Computed values

Pb deposited on SiGe (110) | r²SCAN | interfacial energy σ: 0.73 J m⁻²
Ti$_{2}$AlN deposited on AlN (000$\bar{1}$) | r²SCAN | interfacial energy σ: -0.75 J m⁻²